DFT results

## triclinic Co$_4$PdPt$_5$Ni$_2$ [P1]
HSE06 results
remark: another spin order may be lower
magnetic moment: 12.45 μB/formula unit

## triclinic RuV$_2$O$_6$ [P$\bar{1}$]
r²SCAN+U results
net magnetisation per formula unit: 2.0 Bohr magnetons

## Hf2TaTiO8 [Pmm2]
LDA results
remark: another spin order may be lower
total magnetic moment per formula unit: 0.96 μB

## rhombohedral Th$_3$Pt$_3$Bi$_4$ [R3m]
r²SCAN results
total magnetization: 0.00 μB per formula unit

## Cs2Mn3Se4 [Ibam]
r²SCAN+rVV10 results
total spin moment: 0.00 μB/formula unit

## monoclinic BaSnS$_2$ [P2$_1$/c]
HSE06 results
total magnetic moment: 0.00 μB per formula unit

## triclinic ZnFe(CO$_3$)$_2$ [P$\bar{1}$]
r²SCAN+U results
total magnetic moment: 0.00 μB/formula unit

## tetragonal FePdAl$_2$ [P4/mmm]
r²SCAN results
net magnetic moment: 0.00 μB/formula unit

## Na3TcCl7 [Cm]
r²SCAN+rVV10 results
magnetic moment: 0.00 μB/formula unit

## trigonal LiTlSe$_2$ [P$\bar{3}$m1]
HSEsol results
total magnetic moment per formula unit: 0.00 μB

## hexagonal Sr$_2$(NO$_3$)(OH)$_3$ [P$\bar{6}$2m]
r²SCAN results
total magnetic moment: 0.00 μB per formula unit

## trigonal FeCo$_2$Si$_6$ [P$\bar{3}$m1]
r²SCAN results
net magnetic moment: 0.00 μB/formula unit

## monoclinic BaZnB$_2$O$_5$ [C2]
r²SCAN results
magnetic moment: 0.00 μB/formula unit

## orthorhombic Ti$_2$WCo$_3$Ge$_3$ [Amm2]
HSE06 results
remark: another spin order may be lower
net magnetic moment: 2.98 μB/formula unit

## CeAg2Ga2 [I4/mmm]
PBEsol results
remark: another spin order may be lower
total magnetic moment: 0.60 μB per formula unit

## tetragonal Y$_5$Ni$_2$Pt [I4/mcm]
r²SCAN results
net magnetic moment: 1.06 μB/formula unit

## orthorhombic Y$_2$FeC$_4$ [Ibam]
PBE results
total magnetization: 0.00 μB per formula unit

## trigonal V$_2$SeTe$_3$ [P3m1]
PW91 results
remark: another spin order may be lower
magnetic moment per formula unit: 1.72 μB

## rhombohedral Bi$_2$Sb$_2$Te$_3$Se$_3$ [R$\bar{3}$m]
r²SCAN+D4 results
total magnetic moment per formula unit: 0.00 μB

## monoclinic SnO(SO$_4$) [C2/c]
HSE06 results
magnetic moment: 0.00 μB per formula unit

## TiVMo2 [Fm-3m]
r²SCAN results
total magnetic moment: 0.00 μB per formula unit

## LiCaH3 [Pm-3m]
r²SCAN results
total magnetic moment: 0.00 μB per formula unit

## tetragonal RbTl$_3$S$_4$ [P4/mcc]
r²SCAN+rVV10 results
net magnetisation per formula unit: 0.00 Bohr magnetons

## trigonal AgPbSbTe$_3$ [P3m1]
r²SCANh results
total magnetic moment: 0.00 μB per formula unit

## MnIr3 [P4/mmm]
PBEsol+SOC results
remark: not the ground state
total magnetic moment: 0.00 μB/formula unit

## tetragonal RhZr$_3$Te$_2$ [P4mm]
rev-vdW-DF2 results
net magnetisation per formula unit: 0.00 Bohr magnetons

## double perovskite LiLa$_2$TaO$_6$
r²SCAN results
total magnetic moment: 0.00 μB per formula unit

## Pt3Fe4 [R3]
PBEsol results
remark: another spin order may be lower
total spin moment per formula unit: 11.99 μB

## epsilon-cobalt monosilicide
OFR2 results
magnetic moment per formula unit: 0.00 μB

## rhombohedral Pb$_2$Pt$_5$O$_{12}$ [R$\bar{3}$]
r²SCAN+rVV10 results
net moment: 0.00 μB/formula unit

## tetragonal TcAlGe [P4/nmm]
r²SCAN results
total magnetic moment: 0.00 μB per formula unit

## tetragonal Ti$_4$CrN$_4$ [I4/m]
HISS results
remark: another spin order may be lower
magnetic moment per formula unit: 2.33 μB